compound; space group; case; functional; magnetic moment per atom [Bohr magnetons per atom]
hexagonal Fe₂Ga; P6₃/mmc, No. 194; -; r²SCAN; 1.73
hexagonal LaPtSb; P6₃/mmc, No. 194; -; r²SCAN; 0.00
MnV5(PO4)6; P1; -; r2SCAN+U; 0.28
Sc5Ga2As; Amm2; -; r²SCAN; 0.00
cubic Mg₆Fe₂₃; Fm3̄m, No. 225; -; r²SCAN; 2.00
hexagonal ordered MnAs₀.₅Sb₀.₅; P6̄m2, No. 187; (112̄0) surface, t_film = 3.7 Å; r²SCAN; 1.95
tetragonal MgFeO₂; I4₁/amd, No. 141; -; HSE; 0.00
orthorhombic Ni₇LiCu₄; Pmm2, No. 25; -; TM; 0.24